Computed values

Calculations on ZnCd2HgS4 (I-42m) with HSE yield a unit cell volume of 385.7 Å³ and a number of formula units Z of 2.
With GGA-PBEsol, we obtain for Nb4PdIn (Cmmm, orthorhombic) a unit cell volume (Z = 2) of 208.2 Å³.
Calculations on BaMgO2 (P3_121, trigonal) with HSE yield a unit cell volume of 202.8 Å³ and a number of atoms in the cell of 12.
With r²SCAN, we obtain for BeHg4S4Te (R3m, rhombohedral) a unit cell volume (hexagonal axes) of 759.6 Å³ and a number of atoms in the cell of 30.
Calculations on Cd2Hg2S2SeTe (Amm2, orthorhombic) with GGA-PBEsol yield a unit cell volume of 451.3 Å³ and a number of formula units Z of 2.
Calculations on Gd7Ni2Te2 (Imm2, orthorhombic) with r²SCAN+rVV10 yield a unit cell volume (22 atoms) of 592.2 Å³ and a volume per atom of 26.92 Å³.
With GGA-PBEsol, we obtain for BaNiS3 (P6_3/mmc, hexagonal) a unit cell volume (Z = 2) of 204.7 Å³.
Calculations on BiIBrCl (Pnma, orthorhombic) with r²SCAN+D4 yield a unit cell volume (16 atoms) of 595.4 Å³ and a volume per atom of 37.21 Å³.
With r²SCAN, we obtain for NiBiIn4 (P4/mmm, tetragonal) a unit cell volume (Z = 1) of 152.1 Å³.
With HSEsol, we obtain for Ti5Co (P4/mmm) a unit cell volume of 93.40 Å³ and a number of atoms in the cell of 6.
Calculations on K2Au2NpTe4 (C2/m) with r²SCAN+rVV10 yield a unit cell volume (18 atoms) of 558.0 Å³ and a volume per atom of 31.00 Å³.
Calculations on VRuCoPt (Pmmm, orthorhombic) with GGA-PBEsol yield a unit cell volume (4 atoms) of 50.66 Å³.
Calculations on YGaSe3 (P3m1) with MACE-MPA-0+D3(BJ) (machine-learned potential) yield a unit cell volume (Z = 1) of 133.0 Å³.
With r²SCAN, we obtain for Tl3IrF6 (Immm, orthorhombic) a unit cell volume (Z = 2) of 393.4 Å³ and a volume per atom of 19.67 Å³.
With MACE-MPA-0 (machine-learned potential), we obtain for A15 Mo3Sn (Pm-3n) a unit cell volume of 133.0 Å³ and a number of formula units Z of 2.
With DFT-LDA, we obtain for Nb2O5 (I4/mmm) a unit cell volume of 258.8 Å³ and a number of formula units Z of 2.
With r²SCAN+rVV10, we obtain for Hf2AgNi3Al2 (P-4m2, tetragonal) a unit cell volume of 117.1 Å³ and a number of formula units Z of 1.
With GGA-PBEsol, we obtain for YScS4 (P-1, triclinic) a unit cell volume of 246.4 Å³ and a number of atoms in the cell of 12.
Calculations on CsCuBr3 (C2221) with r²SCAN+rVV10 yield a unit cell volume of 1193 Å³, a number of formula units Z of 8 and a volume per atom of 29.82 Å³.
Calculations on Rh5Sn (Cmmm) with HISS yield a unit cell volume (Z = 2) of 171.3 Å³ and a volume per atom of 14.28 Å³.
Calculations on TaNCl (R-3m, rhombohedral) with r²SCAN+rVV10 yield a unit cell volume (hexagonal axes, Z = 6) of 288.4 Å³.
Calculations on BaAu5 (P6/mmm, hexagonal) with r²SCAN yield a unit cell volume (6 atoms) of 139.4 Å³ and a volume per atom of 23.24 Å³.
Calculations on EuAl4 (I4/mmm, tetragonal) with PET-OMat-S (machine-learned potential) yield a unit cell volume (10 atoms) of 212.7 Å³ and a volume per atom of 21.27 Å³.
Calculations on SrLi4Ge3 (P4/mmm) with HSE yield a unit cell volume (Z = 1) of 168.1 Å³.